Simulation summary

Rh₂Co₁₂NiPt [I4/mmm, tetragonal] by PET-OMat-S (machine-learned potential) -> unit cell volume (32 atoms) 374.9 Å³
Sn₆S₃Se₂Te [P4/mmm, tetragonal] by SevenNet-l3i5 (machine-learned potential) -> unit cell volume 325.7 Å³, number of atoms in the cell 12, volume per atom 27.14 Å³